{"compound": "Na4MnO4", "space_group": "P-1", "method": "harmonic phonons (r²SCAN+U, with PBEsol+U's Born charges)", "upper limit over lower limit of the lowest-frequency gap in the r2SCAN+U phonon spectrum (set to 1 without a gap)": 1.03, "zero-point vibrational energy (ZPVE) calculated with r2SCAN+U [meV/atom]": 54.1, "lattice vibrational entropy at 298 K from r²SCAN+U harmonic phonons [J/(mol K)]": 207.9, "harmonic isochoric heat capacity at 298 K from r2SCAN with a Hubbard U correction [J/(mol K)]": 186.3}
{"compound": "NiHfO3", "space_group": "R3c", "method": "harmonic phonons (r²SCAN+U, with PBEsol+U's Born charges)", "upper limit over lower limit of the lowest-frequency gap in the r2SCAN+U phonon spectrum (set to 1 without a gap)": 1.05, "zero-point vibrational energy (ZPVE) calculated with r2SCAN+U [meV/atom]": 63.9, "lattice vibrational entropy at 298 K from r²SCAN+U harmonic phonons [J/(mol K)]": 98.0, "harmonic isochoric heat capacity at 298 K from r2SCAN with a Hubbard U correction [J/(mol K)]": 97.0}